DFT results

Pd5Sn2 (P4/mmm) by DFT (PBEsol) → cell volume V (Z = 1) 118.6 Å³, volume per atom 16.95 Å³
NiTi11O24 (#47) by r2SCAN meta-GGA → cell volume V 738.7 Å³, number of atoms in the cell 72
Sn2PN3 (#4) by DFT (PBEsol) → cell volume V (Z = 2) 162.9 Å³
Ag12In3Bi (#229) by r2SCAN meta-GGA → cell volume V 605.5 Å³, number of formula units Z 2, volume per atom 18.92 Å³
Bi2S3 (#12) by optB86b-vdW → cell volume V 260.3 Å³, number of atoms in the cell 10
Sc6Ga2N (#225) by r2SCAN meta-GGA → cell volume V 676.1 Å³, number of atoms in the cell 36
PrHg2 (#191) by DFT (PBE) (remark: not the ground state) → cell volume V (3 atoms) 78.76 Å³
Na6CS (#166) by DFT (PBEsol) → cell volume V (hexagonal axes) 466.7 Å³, number of atoms in the cell 24